{"formula": "Zn2HgMgSe4", "sg": "I-42m, #121", "xc": "r2SCAN+rVV10", "average linear thermal expansion coefficient at 100 K [10⁻⁶/K]": 1.9, "average linear thermal expansion coefficient at 200 K [10⁻⁶/K]": 4.8, "average linear thermal expansion coefficient at 300 K [10⁻⁶/K]": 5.7, "average linear thermal expansion coefficient at 400 K [10⁻⁶/K]": 6.0, "average linear thermal expansion coefficient at 500 K [10⁻⁶/K]": 6.1, "average linear thermal expansion coefficient at 700 K [10⁻⁶/K]": 6.3}